[r²SCAN+rVV10] tantalum tungsten telluride (Ta2WTe6) (C2/m): 11 component of the elastic stiffness tensor in Voigt notation = 42.8 GPa, 12 component of the elastic stiffness tensor in Voigt notation = 22.3 GPa, 13 component of the elastic stiffness tensor in Voigt notation = 25.9 GPa, 22 component of the elastic stiffness tensor in Voigt notation = 124 GPa, 23 component of the elastic stiffness tensor in Voigt notation = 19.8 GPa, 33 component of the elastic stiffness tensor in Voigt notation = 116 GPa
[r²SCAN] hafnium aluminum silicide (Hf2AlSi2) (Immm): 44 component of the elastic stiffness tensor in Voigt notation = 94.4 GPa, 55 component of the elastic stiffness tensor in Voigt notation = 125 GPa, 66 component of the elastic stiffness tensor in Voigt notation = 93.1 GPa
[r²SCAN+U] Ca4Mn3O10 (Pbca): 44 component of the elastic stiffness tensor in Voigt notation = 102 GPa, 55 component of the elastic stiffness tensor in Voigt notation = 100 GPa, 66 component of the elastic stiffness tensor in Voigt notation = 115 GPa
[r²SCAN] La2CoIr3P4 (P-4m2): 11 component of the elastic stiffness tensor in Voigt notation = 269 GPa, 12 component of the elastic stiffness tensor in Voigt notation = 116 GPa, 13 component of the elastic stiffness tensor in Voigt notation = 113 GPa, 33 component of the elastic stiffness tensor in Voigt notation = 270 GPa, 44 component of the elastic stiffness tensor in Voigt notation = 90.2 GPa, 66 component of the elastic stiffness tensor in Voigt notation = 61.4 GPa
[r²SCAN] magnesium zirconium selenide (MgZrSe2) (P63/mmc): 11 component of the elastic stiffness tensor in Voigt notation = 150 GPa, 12 component of the elastic stiffness tensor in Voigt notation = 47.4 GPa, 13 component of the elastic stiffness tensor in Voigt notation = 62.7 GPa, 33 component of the elastic stiffness tensor in Voigt notation = 172 GPa, 44 component of the elastic stiffness tensor in Voigt notation = 63.8 GPa
[r²SCAN] bismuth tin tantalum oxide (BiSnTaO6) (P-31c): 11 component of the elastic stiffness tensor in Voigt notation = 282 GPa, 12 component of the elastic stiffness tensor in Voigt notation = 136 GPa, 13 component of the elastic stiffness tensor in Voigt notation = 101 GPa, 33 component of the elastic stiffness tensor in Voigt notation = 156 GPa, 44 component of the elastic stiffness tensor in Voigt notation = 70.0 GPa, 15 component of the elastic stiffness tensor in Voigt notation = 19.4 GPa
[r²SCAN+rVV10 and r²SCAN] Ba2Ag2AsP (P-6m2): 11 component of the elastic stiffness tensor in Voigt notation = 122 GPa, 12 component of the elastic stiffness tensor in Voigt notation = 38.5 GPa, 13 component of the elastic stiffness tensor in Voigt notation = 30.3 GPa, 33 component of the elastic stiffness tensor in Voigt notation = 77.1 GPa, 44 component of the elastic stiffness tensor in Voigt notation = 32.7 GPa
[r²SCAN] Mg5IrPd4 (P4/mmm): 11 component of the elastic stiffness tensor in Voigt notation = 139 GPa, 12 component of the elastic stiffness tensor in Voigt notation = 115 GPa, 13 component of the elastic stiffness tensor in Voigt notation = 83.9 GPa, 33 component of the elastic stiffness tensor in Voigt notation = 181 GPa, 44 component of the elastic stiffness tensor in Voigt notation = 65.1 GPa, 66 component of the elastic stiffness tensor in Voigt notation = 75.9 GPa
[r²SCAN] platinum copper silicide (Pt6Cu5Si) (Cmmm): 11 component of the elastic stiffness tensor in Voigt notation = 303 GPa, 12 component of the elastic stiffness tensor in Voigt notation = 165 GPa, 13 component of the elastic stiffness tensor in Voigt notation = 204 GPa, 22 component of the elastic stiffness tensor in Voigt notation = 302 GPa, 23 component of the elastic stiffness tensor in Voigt notation = 196 GPa, 33 component of the elastic stiffness tensor in Voigt notation = 235 GPa
[r²SCAN] β-Zr (Im-3m) (remark: elastically unstable): 11 component of the elastic stiffness tensor in Voigt notation = 78.1 GPa, 12 component of the elastic stiffness tensor in Voigt notation = 93.3 GPa, 44 component of the elastic stiffness tensor in Voigt notation = 32.7 GPa
[r²SCAN] Cu3GeO2(PO4)2 (P21/m): 46 component of the elastic stiffness tensor in Voigt notation = 19.0 GPa
[r²SCAN+rVV10] AlH5C6OCl2 (P-1): 11 component of the elastic stiffness tensor in Voigt notation = 19.4 GPa, 12 component of the elastic stiffness tensor in Voigt notation = 5.2 GPa, 13 component of the elastic stiffness tensor in Voigt notation = 4.2 GPa, 22 component of the elastic stiffness tensor in Voigt notation = 21.9 GPa, 23 component of the elastic stiffness tensor in Voigt notation = 11.2 GPa, 33 component of the elastic stiffness tensor in Voigt notation = 25.2 GPa